First-principles data

When V$_{O}$ in yttrium gallium garnet (Y$_3$Ga$_5$O$_{12}$) is calculated with HSE06 hybrid DFT (remark: further charges may be stable), the transition level above valence band (+2/+1) is 2.96 eV, the transition level below conduction band (+2/+1) is 2.39 eV, the transition level above valence band (+1/0) is 3.07 eV and the transition level below conduction band (+1/0) is 2.28 eV.
When orthorhombic Lu$_6$Zn$_4$CdSi (space group Cmmm) is calculated with DFT (PBEsol), the lowest optical phonon at the zone centre (negative if imaginary) is 46.77 cm⁻¹.
When tetragonal Ga$_2$BiSb (space group I$\bar{4}$2d) (wavelength: 633, thickness: 10) is calculated with DFT (PBEsol) (remark: only rough, in a semimetal), the ratio of the second-greatest to the greatest of the three principal plasma energies is 1.
When hexagonal URuGa (space group P$\bar{6}$2m) is calculated with DFT (PBEsol), the largest atomic moment is 1.29 μB, the magnetisation is 0.32 T, the size of the spin polarisation at Fermi level is 53 % and the lead of parallel spins over the best other order is 22 meV per magnetic atom.